Y2CoCuC (space group P4/mmm) | DFT (PBEsol) | volume of the unit cell: 84.98 Å³ | number of formula units Z: 1
Mn3NiSb3As5 (space group Pm) | PET-OMat-S (machine-learned potential) (remark: not the ground state) | volume of the unit cell: 213.5 Å³ | number of atoms in the cell: 12
AgCuZnSnTe4 (space group I-4) | HSE06 hybrid DFT | volume of the unit cell: 490.2 Å³ | number of atoms in the cell: 16
RuSiO4 (space group Cmmm) | r2SCAN meta-GGA | volume of the unit cell: 109.4 Å³ | number of formula units Z: 2 | volume per atom: 9.120 Å³
MgCo2In (space group Fm-3m) | r2SCAN meta-GGA | volume of the unit cell: 222.7 Å³ | number of atoms in the cell: 16
GeSiN2O (space group Cm) | SevenNet-l3i5 (machine-learned potential) | volume of the unit cell: 260.5 Å³ | number of atoms in the cell: 20
HfTaTi2O8 (space group P-4m2) | SevenNet-l3i5 (machine-learned potential) | volume of the unit cell (12 atoms): 127.3 Å³ | volume per atom: 10.61 Å³
B2 ZrRu (space group Pm-3m) | DFT (PBE) | volume of the unit cell (Z = 1): 34.92 Å³ | volume per atom: 17.46 Å³
LaBeSi (space group P-6m2) | r2SCAN meta-GGA | volume of the unit cell (Z = 1): 61.29 Å³
TiNiGe2Si2 (space group C2) | DFT (PBEsol) | volume of the unit cell (12 atoms): 169.1 Å³
RuCuAl4 (space group R-3m) | MACE-MPA-0 (machine-learned potential) | volume of the unit cell (hexagonal axes): 300.5 Å³ | number of formula units Z: 3 | volume per atom: 16.69 Å³
LiTaIrIn (space group F-43m) | r2SCAN meta-GGA | volume of the unit cell (Z = 4): 252.6 Å³